Simulation summary

AgBSe2 (P21) | r2SCAN | mean Bader charge (Ag) 0.36 e | mean Bader charge (B) 0.87 e | mean Bader charge (Se) -0.61 e
amorphous 67SnO2-20SiO2-13MgO (mol%) | r²SCAN+rVV10 (remark: a learned potential made the glass) | density 5.342 g/cm³ | Young's modulus 113.064 GPa | mean coordination of the cations 5.340 | mean bond length 1.992 Å | formation energy -2.080 eV/atom
cubic vanadium carbide (V8C7) (P4332), B_i defect | r2SCAN | binding energy of one added B atom -1.48 eV | volume that one added B atom takes up 1.4 Å³ | change of the cell's net moment with one B atom added 0.00 μB
Mn5Si (P4/mmm) | r2SCAN | reflectance (450 nm) 47 % | reflectance (550 nm) 50 % | reflectance (633 nm) 50 % | reflectance (650 nm) 51 %